{"formula": "SrAl9ZrO15(BO3)", "sg": "P63/m", "xc": "r2SCAN", "unit-cell volume [Å³]": 564.0, "number of formula units Z": 2, "volume per atom [Å³]": 9.400}
{"formula": "IrNi3", "sg": "C2/m", "xc": "r2SCAN", "unit-cell volume (Z = 2) [Å³]": 93.49, "volume per atom [Å³]": 11.69}
{"formula": "K3NbO8", "sg": "I-42m", "xc": "SevenNet-0 (machine-learned potential)", "unit-cell volume (24 atoms) [Å³]": 390.4}
{"formula": "Li4OI2", "sg": "I4/mmm", "xc": "r2SCAN+D4", "unit-cell volume (14 atoms) [Å³]": 259.7}
{"formula": "PbTi2O6", "sg": "P-31m", "xc": "r2SCAN+rVV10", "unit-cell volume [Å³]": 101.9, "number of formula units Z": 1}
{"formula": "Sc3Au2Zn2Sn2", "sg": "Cm", "xc": "r2SCAN", "unit-cell volume [Å³]": 354.2, "number of formula units Z": 2, "volume per atom [Å³]": 19.68}
{"formula": "TiTaC2", "sg": "I41/amd", "xc": "r2SCAN", "unit-cell volume [Å³]": 170.2, "number of formula units Z": 4}
{"formula": "CrPt6Al", "sg": "P4/mmm", "xc": "PBEsol", "unit-cell volume (8 atoms) [Å³]": 115.7}
{"formula": "Li3LaAs2", "sg": "P-3m1", "xc": "r2SCAN", "unit-cell volume [Å³]": 115.1, "number of formula units Z": 1}
{"formula": "rock-salt PbSe", "xc": "PBEsol", "unit-cell volume [Å³]": 227.2, "number of atoms in the cell": 8}
{"formula": "Ru2Nb3N5", "sg": "R-3m", "xc": "r2SCAN", "unit-cell volume (hexagonal axes, 30 atoms) [Å³]": 310.1}
{"formula": "MoO3", "sg": "P4/nmm", "xc": "r2SCAN+U", "unit-cell volume (8 atoms) [Å³]": 113.7}
{"formula": "MgCdS2", "sg": "P-4m2", "xc": "r2SCAN", "unit-cell volume [Å³]": 95.92, "number of formula units Z": 1}
{"formula": "Fe4AlSi3", "sg": "P4/mmm", "xc": "r2SCAN", "unit-cell volume (Z = 1) [Å³]": 83.04}
{"formula": "pyrochlore Nd2Sn2O7", "xc": "r2SCAN", "unit-cell volume [Å³]": 1196, "number of atoms in the cell": 88}
{"formula": "ScPSe2Te2", "sg": "P-6m2", "xc": "PBE+D3(BJ)", "unit-cell volume [Å³]": 142.3, "number of atoms in the cell": 6}
{"formula": "Rb2Au3Bi", "sg": "R3m", "xc": "r2SCAN+rVV10", "unit-cell volume (hexagonal axes) [Å³]": 575.8, "number of formula units Z": 3, "volume per atom [Å³]": 31.99}
{"formula": "PbSnSTe", "sg": "Cm", "xc": "r2SCAN+rVV10", "unit-cell volume (8 atoms) [Å³]": 233.2}
{"formula": "LaMg6Zn2", "sg": "P4/mmm", "xc": "r2SCAN", "unit-cell volume (9 atoms) [Å³]": 203.8, "volume per atom [Å³]": 22.65}
{"formula": "SiTe2", "sg": "I-42d", "xc": "PBEsol", "unit-cell volume (12 atoms) [Å³]": 388.4}
{"formula": "Rb2MgMnF6", "sg": "Fm-3m", "xc": "r2SCAN+U", "unit-cell volume [Å³]": 570.4, "number of formula units Z": 4}
{"formula": "Ag2Al", "sg": "P21/m", "xc": "r2SCAN", "unit-cell volume (6 atoms) [Å³]": 99.39}
{"formula": "Sn2SSe", "sg": "Pmm2", "xc": "PET-OMat-S (machine-learned potential)", "unit-cell volume [Å³]": 107.2, "number of formula units Z": 1}
{"formula": "ordered In0.8Ga0.2P0.8Sb0.2", "sg": "Imm2", "xc": "r2SCAN+SOC", "unit-cell volume (20 atoms) [Å³]": 524.9}